{"compound": "CaCoCmO4", "space_group": "I4mm, #107", "method": "r2SCAN+U", "crystal density [g/cm³]": 8.28, "net magnetisation [μB per formula unit]": 0.00, "E_form (SOC) [eV per atom]": -2.648}
{"compound": "Zr5Se4", "space_group": "I4/m", "method": "r²SCAN", "bulk modulus [GPa]": 84}
{"compound": "Zn4Ni15Co", "space_group": "P4/mmm, #123", "method": "r²SCAN", "saturation magnetisation μ_0M_s [T]": 0.54, "spin polarisation at the Fermi level [%]": -55}
{"compound": "SnSO4", "space_group": "P-1", "system": "electrons", "method": "HSE06 + spin-orbit coupling", "maximum power factor divided by relaxation time at 300 K with a Seebeck coefficient magnitude of at least 100 μV/K [×10¹⁰ W/(m K² s)]": 7.4}
{"compound": "rock salt SrO", "space_group": "Fm-3m, #225", "system": "+3.6% shear strain between [001] and [110]", "method": "sX-LDA", "lowest ω_opt(Γ) (< 0 if imaginary) [cm^-1]": 237.8}
{"compound": "SnCuSbS4", "space_group": "Imma, #74", "method": "r²SCAN", "remark": "may be too low, without LO-TO splitting", "frequency of the highest phonon mode [cm^-1]": 342}
{"compound": "Nb2ZrHfO8", "space_group": "Cm, #8", "method": "GGA-PBEsol", "formation enthalpy [eV per atom]": -3.08}
{"compound": "amorphous Ga45Sn35Zn20 oxide", "method": "r2SCAN+rVV10", "remark": "a learned potential made the glass", "clamped-ion relative permittivity": 4.08, "εs": 14.1}
{"compound": "bilayer IrNiTe4", "method": "r2SCAN+rVV10", "remark": "this method failed a lab check: work of separation", "work of adhesion (Wad) [J/m²]": 0.729}
{"compound": "V2B3", "space_group": "Cmcm, #63", "method": "GGA-PBEsol", "formation enthalpy [eV per atom]": -0.86, "experimental value": "formation enthalpy -82.5 kcal/mol (298 K)"}
{"compound": "SrAgTeCl", "space_group": "P4/nmm", "method": "GGA-PBEsol", "theoretical energy gap [eV]": 1.50}
{"compound": "Zn2NiTeO6", "space_group": "C2/c", "method": "r2SCAN+U", "average volume per atom [Å3/atom]": 10.8}
{"compound": "Pu2LiNaSe4", "space_group": "Cmcm, #63", "method": "r2SCAN+rVV10", "average volume per atom [Å3/atom]": 26.1}
{"compound": "Pd2Ag4Au3", "space_group": "C2/m", "method": "r²SCAN", "average Bader volume per Pd atom [Å³]": 16.1, "average Bader volume per Ag atom [Å³]": 15.7, "average Bader volume per Au atom [Å³]": 18.6}
{"compound": "Ba2Si3", "space_group": "Cmcm, #63", "method": "r²SCAN", "occupation n_5p per Ba atom": 6.0, "normalized first moment of the occupied Ba 5p projected density of states about EF [eV]": -14.00, "occupation n_3p per Si atom": 3.4, "normalized first moment of the occupied Si 3p projected density of states about EF [eV]": -3.32}
{"compound": "InPtZr2", "space_group": "P4/mmm, #123", "method": "r²SCAN", "theoretical fundamental gap including spin–orbit effects [eV]": 0.00}
{"compound": "PuRb3Cs2O6", "space_group": "C2/m, #12", "method": "HSE", "theoretical direct gap Eg^dir [eV]": 3.42}
{"compound": "ZnNi4Ca", "space_group": "P-6m2, #187", "method": "r²SCAN", "magnitude of e²qQ/h at the Zn site [MHz]": 24.2, "highest NQR transition frequency for Zn [MHz]": 7.26}
{"compound": "scheelite-type ZnSrF4", "method": "r²SCAN", "m*_DOS (electrons) [m_e]": 0.56, "conduction-band effective DOS at 300 K [cm^-3]": 1.1e+19, "energy of the next conduction band above the lowest one [eV]": 3.15, "effective hole mass [m_e]": 11, "hole DOS effective mass [m_e]": 9.3, "valence band effective density of states Nv at 300 K [cm^-3]": 7.2e+20}
{"compound": "Mg2NiCr3S8", "space_group": "R-3m", "system": "at 300 K", "method": "r²SCAN", "remark": "metallic, and in good metals electrons carry most of the heat; the lattice part leaves out scattering by electrons, so may be too high", "intragranular κ_lat along the a axis (grain size 100 nm) [W/m-K]": 4.3, "intragrain lattice thermal conductivity along b for a grain size of 100 nm [W/m-K]": 4.3, "single-grain lattice thermal conductivity κl (c axis, 100 nm grain) [W/m-K]": 3.0}
{"compound": "CrAgTe2", "space_group": "R3m, #160", "method": "r2SCAN+rVV10 shifted to the HSE06 gap", "ordinary refractive index at 589 nm": 3.78, "refractive index along the c axis at 589 nm": 4.26}
{"compound": "Ca3SrGe4O12", "space_group": "Pm, #6", "method": "GGA-PBEsol", "electron effective mass m* [m_e]": 0.54}
{"compound": "B(10-11)/PbSe(111) stack", "method": "r2SCAN+rVV10", "minimum distance across the interface d_min [Å]": 2.04}
{"compound": "N6H24Sb4S3O12F12", "space_group": "P3, #143", "method": "HSE", "remark": "it relaxed far from the starting structure", "theoretical direct gap Eg^dir [eV]": 5.58}